Calculated properties

Calculations on Sr4SnTe5 [I4/mmm] with HSE06+SOC yield a σ_a/τ (undoped, 600 K) of 0.00043 ×10¹⁸ per Ω m s and a σ_a/τ (undoped, 900 K) of 0.021 ×10¹⁸ per Ω m s.